DFT results

When SrCaLaBiO₆ (Pc) is calculated with r2SCAN shifted to the HSE06 gap, the onset of direct absorption at 1 per μm is 4.16 eV, the calculated onset above band gap is 0.23 eV, the onset of direct absorption at 10 per μm is 4.30 eV, the direct absorption at 589 nm is 0.00 per μm and the efficiency of an ideal solar cell 0.5 μm thick by direct absorption is 0.0 %.

We ran r2SCAN+rVV10 on the SrMgN(010) surface (Cmcm) (top layer Sr, then N) and found that its surface energy is 0.42 J/m2.

We ran r2SCAN+rVV10 on Sn₂TaSe₆ (C2/m) and found that its shear modulus is 18.4 GPa, its Young's modulus is 46.4 GPa, its Poisson ratio is 0.26, its density is 6.35 g/cm³, its hydrostatic bulk modulus is 25.6 GPa and its universal anisotropy index is 5.2.

When LaMg₂ZnP₃ (P6₃/mmc) is calculated with r2SCAN, the density is 3.62 g/cm³, the energy above competing phases is -4 meV/atom and the cohesive energy is 3.71 eV/atom.